Computed values

Formula & Space group & Functional & Fall of the electrons' velocity between the field of its maximum and twice that field at 600 K [%] & Maximum drift velocity of electrons at 600 K [10⁷ cm/s] & Field at which electrons reach 90% of their maximum velocity at 600 K [kV/cm] & Electron mobility along the field by Monte Carlo at 600 K [cm²/(V s)] & Mean energy of electrons at 100 kV/cm and 600 K [eV] & Mean velocity of electrons over their first 50 nm at 100 kV/cm and 600 K [10⁷ cm/s] \\
\hline
SrP3 & C2/m & ensemble Monte Carlo (on r2SCAN's valleys corrected by HSE06) & 9 & 0.618 & 90 & 100 & 0.205 & 0.63 \\